formula & symmetry & method & result \\
\hline
Ti2IrGe2 & No. 128 & PET-OMat-S (machine-learned potential) & conventional cell volume 312.5 Å³; number of atoms in the cell 20 \\
NdNi4Ag & No. 216 & OFR2 & unit cell volume (24 atoms) 336.2 Å³ \\
YScN2 & No. 123 & MACE-MPA-0 (machine-learned potential) & volume of the unit cell (Z = 1) 53.15 Å³ \\
SrZn2 & No. 129 & DFT-r2SCAN & volume of the unit cell (6 atoms) 148.1 Å³ \\